* Nb2PdSe2S4 in C2/m, holes: r2SCAN with spin–orbit coupling (remark: The undoped crystal's own electrons and holes change the coefficient by 10 μV/K or more up to 10²¹ per cm³ at 300 K, up to 10²¹ at 600 K and up to 10²¹ at 900 K, and the second set's often at heavier doping and lower temperature too. Those values, of which some even have their sign reversed, hang on the overlap, and on giving electrons and holes the same relaxation time. r2SCAN can close a real gap) thermoelectric power at 900 K and a carrier density of 1e+18 cm⁻³ -17 μV/K, thermoelectric power at 900 K and a carrier density of 1e+19 cm⁻³ -17 μV/K, thermoelectric power at 900 K and a carrier density of 1e+20 cm⁻³ -18 μV/K, thermoelectric power at 900 K and a carrier density of 1e+21 cm⁻³ -17 μV/K
* NaCl-type YSb, n-type carriers: r2SCAN with spin–orbit coupling (remark: The undoped crystal's own electrons and holes change the coefficient by 10 μV/K or more up to 10²⁰ per cm³ at 300 K, up to 10²¹ at 600 K and up to 10²¹ at 900 K, and the second set's often at heavier doping and lower temperature too. Those values hang on the overlap, and on giving electrons and holes the same relaxation time. r2SCAN can close a real gap. HSE06 gives these bands no gap) thermoelectric power at 900 K and a carrier density of 1e+18 cm⁻³ -21 μV/K, thermoelectric power at 900 K and a carrier density of 1e+19 cm⁻³ -21 μV/K, thermoelectric power at 900 K and a carrier density of 1e+20 cm⁻³ -23 μV/K, thermoelectric power at 900 K and a carrier density of 1e+21 cm⁻³ -31 μV/K
* Ba5BiSbO2 in P4/mmm, n-type carriers: r2SCAN with spin–orbit coupling (remark: The undoped crystal's own electrons and holes change the coefficient by 10 μV/K or more up to 10¹⁸ per cm³ at 600 K and up to 10¹⁹ at 900 K, and the second set's often at heavier doping and lower temperature too. Those values hang on the gap, and on giving electrons and holes the same relaxation time. r2SCAN usually makes a gap too narrow. HSE06 gives these bands a gap of 0.52 eV) thermoelectric power at 900 K and a carrier density of 1e+18 cm⁻³ -86 μV/K, thermoelectric power at 900 K and a carrier density of 1e+19 cm⁻³ -235 μV/K, thermoelectric power at 900 K and a carrier density of 1e+20 cm⁻³ -134 μV/K
* half-Heusler LaPdBi, n-type carriers: r2SCAN with spin–orbit coupling (remark: The undoped crystal's own electrons and holes change the coefficient by 10 μV/K or more up to 10¹⁹ per cm³ at 300 K, up to 10²⁰ at 600 K and up to 10²⁰ at 900 K, and the second set's often at heavier doping and lower temperature too. Those values, of which some even have their sign reversed, hang on the gap, and on giving electrons and holes the same relaxation time. HSE06 gives these bands a gap of 0.24 eV) thermoelectric power at 900 K and a carrier density of 1e+18 cm⁻³ -12 μV/K, thermoelectric power at 900 K and a carrier density of 1e+19 cm⁻³ -38 μV/K, thermoelectric power at 900 K and a carrier density of 1e+20 cm⁻³ -205 μV/K, thermoelectric power at 900 K and a carrier density of 1e+21 cm⁻³ -137 μV/K
* NaMgH3 in Pnma, electrons: r2SCAN with spin–orbit coupling thermoelectric power at 900 K and a carrier density of 1e+18 cm⁻³ -662 μV/K, thermoelectric power at 900 K and a carrier density of 1e+19 cm⁻³ -465 μV/K, thermoelectric power at 900 K and a carrier density of 1e+20 cm⁻³ -280 μV/K, thermoelectric power at 900 K and a carrier density of 1e+21 cm⁻³ -150 μV/K
* defect chalcopyrite HgGa2Se4 in I-4, electrons: HSE06 with spin–orbit coupling thermoelectric power at 900 K and a carrier density of 1e+18 cm⁻³ -404 μV/K, thermoelectric power at 900 K and a carrier density of 1e+19 cm⁻³ -216 μV/K, thermoelectric power at 900 K and a carrier density of 1e+20 cm⁻³ -89 μV/K
* Sr2As6O11 in P1, n-type carriers: r2SCAN with spin–orbit coupling thermoelectric power at 900 K and a carrier density of 1e+18 cm⁻³ -735 μV/K, thermoelectric power at 900 K and a carrier density of 1e+19 cm⁻³ -537 μV/K, thermoelectric power at 900 K and a carrier density of 1e+20 cm⁻³ -338 μV/K, thermoelectric power at 900 K and a carrier density of 1e+21 cm⁻³ -137 μV/K
* Ba2CaB6O12 in R-3c, n-type carriers: HSE06 with spin–orbit coupling thermoelectric power at 900 K and a carrier density of 1e+18 cm⁻³ -562 μV/K, thermoelectric power at 900 K and a carrier density of 1e+19 cm⁻³ -365 μV/K, thermoelectric power at 900 K and a carrier density of 1e+20 cm⁻³ -178 μV/K
* Ag2TiTeO6 in R3, holes in the valence band: r2SCAN with spin–orbit coupling (remark: The undoped crystal's own electrons and holes change the coefficient by 10 μV/K or more up to 10¹⁸ per cm³ at 900 K, and the second set's often at heavier doping and lower temperature too. Those values hang on the gap, and on giving electrons and holes the same relaxation time. r2SCAN usually makes a gap too narrow. HSE06 gives these bands a gap of 2.41 eV) thermoelectric power at 900 K and a carrier density of 1e+18 cm⁻³ 554 μV/K, thermoelectric power at 900 K and a carrier density of 1e+19 cm⁻³ 652 μV/K, thermoelectric power at 900 K and a carrier density of 1e+20 cm⁻³ 457 μV/K, thermoelectric power at 900 K and a carrier density of 1e+21 cm⁻³ 258 μV/K
* BaSn2F6 in C2/c, holes in the valence band: r2SCAN with spin–orbit coupling thermoelectric power at 900 K and a carrier density of 1e+18 cm⁻³ 789 μV/K, thermoelectric power at 900 K and a carrier density of 1e+19 cm⁻³ 591 μV/K, thermoelectric power at 900 K and a carrier density of 1e+20 cm⁻³ 393 μV/K, thermoelectric power at 900 K and a carrier density of 1e+21 cm⁻³ 195 μV/K
* Y2MgPtO6 in P2_1/c, n-type carriers: r2SCAN with spin–orbit coupling thermoelectric power at 900 K and a carrier density of 1e+18 cm⁻³ -808 μV/K, thermoelectric power at 900 K and a carrier density of 1e+19 cm⁻³ -609 μV/K, thermoelectric power at 900 K and a carrier density of 1e+20 cm⁻³ -411 μV/K, thermoelectric power at 900 K and a carrier density of 1e+21 cm⁻³ -214 μV/K
* La2N2S in C2/c, n-type carriers: r2SCAN with spin–orbit coupling (remark: The undoped crystal's own electrons and holes change the coefficient by 10 μV/K or more up to 10¹⁹ per cm³ at 900 K, and the second set's often at heavier doping and lower temperature too. Those values hang on the gap, and on giving electrons and holes the same relaxation time. r2SCAN usually makes a gap too narrow. HSE06 gives these bands a gap of 1.26 eV) thermoelectric power at 900 K and a carrier density of 1e+18 cm⁻³ -105 μV/K, thermoelectric power at 900 K and a carrier density of 1e+19 cm⁻³ -487 μV/K, thermoelectric power at 900 K and a carrier density of 1e+20 cm⁻³ -356 μV/K, thermoelectric power at 900 K and a carrier density of 1e+21 cm⁻³ -171 μV/K
* SrZrN2 in R-3m, holes in the valence band: r2SCAN with spin–orbit coupling (remark: The undoped crystal's own electrons and holes change the coefficient by 10 μV/K or more up to 10¹⁸ per cm³ at 600 K and up to 10¹⁹ at 900 K, and the second set's often at heavier doping and lower temperature too. Those values, of which some even have their sign reversed, hang on the gap, and on giving electrons and holes the same relaxation time. r2SCAN usually makes a gap too narrow. HSE06 gives these bands a gap of 1.15 eV) thermoelectric power at 900 K and a carrier density of 1e+18 cm⁻³ -95 μV/K, thermoelectric power at 900 K and a carrier density of 1e+19 cm⁻³ 366 μV/K, thermoelectric power at 900 K and a carrier density of 1e+20 cm⁻³ 289 μV/K, thermoelectric power at 900 K and a carrier density of 1e+21 cm⁻³ 159 μV/K
* Sr2AgCuSe2F2 in P-4m2, n-type carriers: HSE06 with spin–orbit coupling thermoelectric power at 900 K and a carrier density of 1e+18 cm⁻³ -482 μV/K, thermoelectric power at 900 K and a carrier density of 1e+19 cm⁻³ -288 μV/K, thermoelectric power at 900 K and a carrier density of 1e+20 cm⁻³ -119 μV/K
* YF3 in P-3c1, holes in the valence band: HSE06 with spin–orbit coupling thermoelectric power at 900 K and a carrier density of 1e+18 cm⁻³ 828 μV/K, thermoelectric power at 900 K and a carrier density of 1e+19 cm⁻³ 630 μV/K, thermoelectric power at 900 K and a carrier density of 1e+20 cm⁻³ 432 μV/K, thermoelectric power at 900 K and a carrier density of 1e+21 cm⁻³ 240 μV/K
* BaCaMgSbP in Cmc2_1, holes in the valence band: HSE06 with spin–orbit coupling thermoelectric power at 900 K and a carrier density of 1e+18 cm⁻³ 636 μV/K, thermoelectric power at 900 K and a carrier density of 1e+19 cm⁻³ 444 μV/K, thermoelectric power at 900 K and a carrier density of 1e+20 cm⁻³ 252 μV/K, thermoelectric power at 900 K and a carrier density of 1e+21 cm⁻³ 101 μV/K
* Ba4Bi2O9 in P-1, n-type carriers: HSE06 with spin–orbit coupling thermoelectric power at 900 K and a carrier density of 1e+18 cm⁻³ -618 μV/K, thermoelectric power at 900 K and a carrier density of 1e+19 cm⁻³ -421 μV/K, thermoelectric power at 900 K and a carrier density of 1e+20 cm⁻³ -229 μV/K, thermoelectric power at 900 K and a carrier density of 1e+21 cm⁻³ -65 μV/K
* K2S3 in Cmc2_1, holes in the valence band: HSE06 with spin–orbit coupling thermoelectric power at 900 K and a carrier density of 1e+18 cm⁻³ 782 μV/K, thermoelectric power at 900 K and a carrier density of 1e+19 cm⁻³ 584 μV/K, thermoelectric power at 900 K and a carrier density of 1e+20 cm⁻³ 386 μV/K, thermoelectric power at 900 K and a carrier density of 1e+21 cm⁻³ 186 μV/K
* sulvanite Cu3VS4 in P-43m, electrons: r2SCAN with spin–orbit coupling (remark: The undoped crystal's own electrons and holes change the coefficient by 10 μV/K or more up to 10¹⁹ per cm³ at 900 K, and the second set's often at heavier doping and lower temperature too. Those values hang on the gap, and on giving electrons and holes the same relaxation time. r2SCAN usually makes a gap too narrow. HSE06 gives these bands a gap of 2.01 eV) thermoelectric power at 900 K and a carrier density of 1e+18 cm⁻³ -106 μV/K, thermoelectric power at 900 K and a carrier density of 1e+19 cm⁻³ -607 μV/K, thermoelectric power at 900 K and a carrier density of 1e+20 cm⁻³ -426 μV/K, thermoelectric power at 900 K and a carrier density of 1e+21 cm⁻³ -232 μV/K
* ZnO in R3m, n-type carriers: r2SCAN with spin–orbit coupling thermoelectric power at 900 K and a carrier density of 1e+18 cm⁻³ -432 μV/K, thermoelectric power at 900 K and a carrier density of 1e+19 cm⁻³ -241 μV/K, thermoelectric power at 900 K and a carrier density of 1e+20 cm⁻³ -92 μV/K
* zinc-blende InN, holes in the valence band: HSE06 with spin–orbit coupling thermoelectric power at 900 K and a carrier density of 1e+18 cm⁻³ -138 μV/K, thermoelectric power at 900 K and a carrier density of 1e+19 cm⁻³ 361 μV/K, thermoelectric power at 900 K and a carrier density of 1e+20 cm⁻³ 357 μV/K, thermoelectric power at 900 K and a carrier density of 1e+21 cm⁻³ 175 μV/K
* CaNb2O6 in C2/m, electrons: HSE06 with spin–orbit coupling thermoelectric power at 900 K and a carrier density of 1e+18 cm⁻³ -737 μV/K, thermoelectric power at 900 K and a carrier density of 1e+19 cm⁻³ -539 μV/K, thermoelectric power at 900 K and a carrier density of 1e+20 cm⁻³ -343 μV/K, thermoelectric power at 900 K and a carrier density of 1e+21 cm⁻³ -169 μV/K
* GeTe in Pnma, holes in the valence band: HSE06 with spin–orbit coupling thermoelectric power at 900 K and a carrier density of 1e+18 cm⁻³ -13 μV/K, thermoelectric power at 900 K and a carrier density of 1e+19 cm⁻³ 274 μV/K, thermoelectric power at 900 K and a carrier density of 1e+20 cm⁻³ 201 μV/K, thermoelectric power at 900 K and a carrier density of 1e+21 cm⁻³ 77 μV/K
* Cs2S2O8 in P2_1/c, n-type carriers: HSE06 with spin–orbit coupling (remark: The electrons are so heavy that they may hop rather than move in bands, which the calculation assumes) thermoelectric power at 900 K and a carrier density of 1e+18 cm⁻³ -784 μV/K, thermoelectric power at 900 K and a carrier density of 1e+19 cm⁻³ -586 μV/K, thermoelectric power at 900 K and a carrier density of 1e+20 cm⁻³ -386 μV/K, thermoelectric power at 900 K and a carrier density of 1e+21 cm⁻³ -179 μV/K